First-principles data

compound, symmetry, functional, result
cubic BaCl2, Fm-3m, SCAN, volume of the unit cell 391.6 Å³; number of formula units Z 4; volume per atom 32.64 Å³
NiSb, F-43m, LDA, volume of the unit cell (Z = 4) 173.8 Å³
Pt₃NiAl₄, "R3, no. 146", PET-MAD-S 1.6 (machine-learned potential), "volume of the conventional unit cell (hexagonal axes, 24 atoms) 335.8 Å³; volume per atom 13.99 Å³"
BaCuTe2, P4/nmm, LDA, unit cell volume 216.8 Å³; number of atoms in the cell 8
Ru₃CuGa₄, "R3̄m, no. 166", MACE-MPA-0 (machine-learned potential), "unit cell volume (hexagonal axes, 24 atoms) 331.5 Å³"
In₂Ga₂S₃Te, "Cm, no. 8", PET-OMAD-S+D3(BJ) (machine-learned potential), unit cell volume (32 atoms) 799.9 Å³; volume per atom 25.00 Å³
Cs₂HfCl₄Br₂, "I4/mmm, no. 139", PBEsol, unit cell volume 581.2 Å³; number of formula units Z 2
Al₂PAs, "P3m1, no. 156", SevenNet-0 (machine-learned potential), unit cell volume 88.61 Å³; number of atoms in the cell 4